Calculated properties

HgInTeCl$_3$ (P2$_1$/m, No. 11), gap: HSE06, wavelength: 589, thickness: 500
functional: HSE06 (with PBE's spin-orbit coupling added)
theoretical difference between the minimum direct and fundamental band gaps including spin–orbit coupling: 0.12 eV